Calculated properties

compound  symmetry  theory  remark  result
C₃Hf₃NNb  No. 38  PET-MAD-S 1.6 (machine-learned potential)  -  unit cell volume (16 atoms) 190.9 Å³
hexagonal palladium silicide  -  HSE06  -  unit cell volume 125.9 Å³; number of atoms in the cell 9
MgMn₂O₃  No. 71  r2SCAN  not the ground state  unit cell volume 125.5 Å³; number of formula units Z 2
CsKScBiTe4  P2/m  PBEsol  -  unit cell volume (Z = 1) 284.6 Å³